At the r²SCAN+rVV10 level, Pm-3n Cr3Si(110) on Cmcm ZrSi2(010) shows an interface separation energy of 5.28 J/m^2 and a shortest interfacial contact distance of 2.25 Å. At the r²SCAN+rVV10 level, Pa-3 PdAs2(111) on R-3m SnSb2Te4(0001) (remark: this method failed a lab check: work of separation) shows an interface separation energy of 0.81 J/m^2. At the r²SCAN+rVV10 level, Fm-3m Rh(110) on Pm-3m VRh3(110), fit 3 shows an interface separation energy of 6.45 J/m^2, a shortest interfacial contact distance of 2.62 Å and a Φ(film) − Φ(substrate) of 0.237 eV. At the r²SCAN+rVV10 level, Pmmn Cu3Sn(001) on P63/mmc PtSn(10-10) shows an interface separation energy of 2.23 J/m^2, a shortest interfacial contact distance of 2.71 Å and a Φ(film) − Φ(substrate) of 0.16 eV. At the r²SCAN+rVV10 level, Li2Se(110) on a CuGaSe2(101) substrate shows an interface separation energy of 0.668 J/m^2, a shortest interfacial contact distance of 2.41 Å and a dipole potential step across the interface of -1.09 eV. According to r²SCAN+rVV10, SmRh(110) on a CaZn2P2(0001) substrate (remark: this method failed a lab check: work of separation) has an interface separation energy of 1.84 J/m^2. According to r²SCAN+rVV10, cubic CdSe(111)A on a Sb2Te3(0001) substrate has an interface separation energy of 0.36 J/m^2, a shortest interfacial contact distance of 3.20 Å and a dipole potential step across the interface of 0.42 eV. According to r²SCAN+rVV10, NaHoS2(0001) on a Cs2S3(110) substrate has an interface separation energy of 0.468 J/m^2, a shortest interfacial contact distance of 2.75 Å and a dipole potential step across the interface of -0.958 eV. At the r²SCAN+rVV10 level, La2O2S(01-11) on a Ba2Bi2O5(100) substrate shows an interface separation energy of 0.53 J/m^2, a shortest interfacial contact distance of 2.46 Å and a dipole potential step across the interface of 0.34 eV. At the r²SCAN+rVV10 level, NaCl(100) on a GaAs(100) substrate shows an interface separation energy of 0.407 J/m^2, a shortest interfacial contact distance of 2.99 Å and a dipole potential step across the interface of -0.837 eV. At the r²SCAN+rVV10 level, PtSi(101) on an AgGaS2(110) substrate (remark: this method failed a lab check: work of separation) shows an interface separation energy of 1.33 J/m^2. According to r²SCAN+rVV10, Pb2O3(10-1) on a ZnCr2O4(110) substrate has an interface separation energy of 2.28 J/m^2, a shortest interfacial contact distance of 1.78 Å and a dipole potential step across the interface of -0.64 eV. According to r²SCAN+rVV10, ScNbO4(010) on a Ge4As2Te7(0001) substrate has an interface separation energy of 0.340 J/m^2, a shortest interfacial contact distance of 3.11 Å and a dipole potential step across the interface of 0.352 eV. According to r²SCAN+rVV10, V2B3(111) on a Bi2Te3(0001) substrate (remark: this method failed a lab check: work of separation) has an interface separation energy of 0.78 J/m^2. At the r²SCAN+rVV10 level, CrB(111) on a Cu(111) substrate shows an interface separation energy of 3.44 J/m^2, a shortest interfacial contact distance of 1.97 Å and a Φ(film) − Φ(substrate) of 0.177 eV. According to r²SCAN+rVV10, AlSb(110) on a GaSb(110) substrate has an interface separation work (W_sep) of 1.45 J/m^2, a shortest interfacial contact distance of 2.65 Å and a potential energy step across the interfacial dipole layer of -0.04 eV.